Simulation summary

* Mg$_2$Ru$_7$O$_{18}$ (space group P-1): HSE calculated least direct gap 1.01 eV
* FeTaO$_4$ (space group Pnc2): HSE calculated least direct gap 3.78 eV, calculated band gap with spin-orbit coupling 3.74 eV
* SiC (space group Pnnm): r²SCAN calculated least direct gap 3.23 eV [experiment: SiC (3C, F-43m): smallest direct gap = 6.0 eV (298 K)]
* MnV$_2$S$_4$ (space group C2/m): r²SCAN calculated least direct gap 0.39 eV
* MgZnSe$_2$ (space group Pmn2$_1$): HSE calculated least direct gap 2.93 eV
* Ba$_2$CaCu$_3$F$_{14}$ (space group C2/c): HSE calculated least direct gap 2.05 eV
* C$_3$H$_3$CuN$_2$ (space group P2$_1$/c): HSE calculated least direct gap 4.10 eV, calculated band gap with spin-orbit coupling 3.89 eV
* MgCd$_4$Te$_5$ (space group I-4): HSE calculated least direct gap 1.93 eV, calculated band gap with spin-orbit coupling 1.63 eV
* NaLuTi2O6 (space group Pmn21): HSE calculated least direct gap 4.16 eV
* Eu$_2$SiO$_4$(CO$_3$) (space group P-1): r²SCAN calculated least direct gap 0.33 eV
* Ca$_2$MgMoO$_6$ (space group C2/m): HSE calculated least direct gap 3.71 eV, calculated band gap with spin-orbit coupling 3.71 eV
* Ba$_2$ScGaTe$_5$ (space group Cmc2$_1$): HSE calculated least direct gap 1.19 eV, calculated band gap with spin-orbit coupling 0.92 eV, calculated least direct gap with spin-orbit coupling 0.92 eV
* CsAlP$_2$Se$_7$ (space group C2): HSE calculated least direct gap 2.43 eV, calculated band gap with spin-orbit coupling 2.41 eV
* Au$_2$(O$_2$)F$_6$ (space group P2$_1$): r2SCAN+rVV10 calculated least direct gap 0.84 eV
* C$_{11}$H$_{11}$NO$_4$S (space group P-1): HSE calculated least direct gap 3.31 eV, calculated band gap with spin-orbit coupling 3.27 eV
* Sr3Al4O9 (space group P-1): HSE calculated least direct gap 5.69 eV, calculated band gap with spin-orbit coupling 5.56 eV
* Ba$_4$SrAu$_2$O$_8$ (space group I4/mmm): HSE calculated least direct gap 2.80 eV, calculated band gap with spin-orbit coupling 2.84 eV, calculated least direct gap with spin-orbit coupling 2.84 eV
* GaTiV$_2$O$_6$ (space group R3): r2SCAN+U calculated least direct gap 0.53 eV
* RbPbBr3 (space group Cmcm): HSE calculated least direct gap 3.64 eV, calculated band gap with spin-orbit coupling 2.75 eV
* MnS2 (space group P-3m1): HSE calculated least direct gap 1.04 eV
* MgZnGeO$_4$ (space group P4$_1$22): HSE calculated least direct gap 4.85 eV, calculated band gap with spin-orbit coupling 4.73 eV, density 5.23 g/cm³, energy above competing phases -6 meV/atom
* CrVO4-type TiPO4 (space group Cmcm): HSE calculated least direct gap 3.32 eV
* Os$_2$AsP$_3$ (space group Pm): HSE calculated least direct gap 1.71 eV, calculated band gap with spin-orbit coupling 1.15 eV, calculated least direct gap with spin-orbit coupling 1.59 eV
* NaSm$_3$SiTe$_3$S$_4$ (space group P6$_3$): HSE (remark: 4f levels left out) calculated least direct gap 2.06 eV
* KNaWCl6 (space group P-31c): HSE calculated least direct gap 1.42 eV
* C$_5$H$_6$BiCl$_4$N (space group Cc): HSE calculated least direct gap 4.02 eV, calculated band gap with spin-orbit coupling 3.56 eV, calculated least direct gap with spin-orbit coupling 3.56 eV
* CaBiTaO$_5$ (space group Pbca): r2SCANh calculated least direct gap 4.32 eV, calculated band gap with spin-orbit coupling 3.98 eV, density 7.43 g/cm³, energy above competing phases 31 meV/atom
* Li$_2$SrPH (space group Cmcm): HSE calculated least direct gap 2.46 eV, calculated band gap with spin-orbit coupling 2.12 eV
* RbAuGeS$_3$ (space group C2/m): r2SCAN+rVV10 calculated least direct gap 1.92 eV, calculated band gap with spin-orbit coupling 1.75 eV
* KLaPuCl$_6$ (space group P-31c): HSE calculated least direct gap 1.61 eV
* C16H24N6O22 (space group P-1): HSE calculated least direct gap 3.96 eV, calculated band gap with spin-orbit coupling 3.94 eV
* half-Heusler LiAlSi: HSE calculated least direct gap 2.29 eV